formula; symmetry; functional; result
vacancy-ordered double perovskite cesium hexabromopalladate; Fm3̄m; DFT (PBEsol); unit-cell volume (36 atoms) 1182 Å³
Cd₃PbS₂Se₂; R3m; PET-OMat-S (machine-learned potential); "unit-cell volume (hexagonal axes) 723.2 Å³; number of atoms in the cell 24"
cadmium scandium oxide Cd₂Sc₂O₅; C2/m; r2SCAN+rVV10; "unit cell volume 1860 Å³; number of formula units Z 16"
intermetallic Au₄Ag; C2/m; DFT (PBEsol); "unit-cell volume (Z = 2) 169.3 Å³; volume per atom 16.93 Å³"
InAsSb₂Se₂Te₄; Imm2; DFT (PBEsol); "conventional cell volume 548.4 Å³; number of formula units Z 2; volume per atom 27.42 Å³"
vanadium nickel nitride V₄Ni₂N; Fd3̄m; DFT (r2SCAN); "unit-cell volume 1250 Å³; number of formula units Z 16"
intermetallic MnCo₆Pt; P4/mmm; MACE-MPA-0 (machine-learned potential); "volume of the conventional unit cell 94.26 Å³; number of atoms in the cell 8"
intermetallic Tb₂CuAl; P4/mmm; DFT (r2SCAN); conventional cell volume (4 atoms) 88.80 Å³
intermetallic Ag₄In₂Al; Cm; DFT (r2SCAN); unit cell volume (Z = 2) 264.2 Å³
strontium copper telluride SrCu₂Te₂; I4/mmm; DFT (r2SCAN); "cell volume V 244.4 Å³; number of formula units Z 2"
magnesium zinc oxide Mg₂ZnO₃; P4/nmm; AM05; "cell volume V (Z = 2) 114.8 Å³; volume per atom 9.565 Å³"
intermetallic Ni₁₂AlAgCu₂; P1̄; MACE-MPA-0 (machine-learned potential); cell volume (16 atoms) 185.3 Å³
Ti4W2C3S3; C2/c; DFT (r2SCAN); "unit cell volume 605.8 Å³; number of atoms in the cell 48; volume per atom 12.62 Å³"
silver gold bromide AgAuBr₄; P2/c; rev-vdW-DF2; "conventional cell volume 349.7 Å³; number of formula units Z 2"
lanthanum telluride La₄Te₃; R3̄m; MACE-MPA-0 (machine-learned potential); unit cell volume (hexagonal axes, 21 atoms) 762.3 Å³
SnGeO₄; Cmmm; PET-OMat-S (machine-learned potential); "cell volume 134.0 Å³; number of formula units Z 2"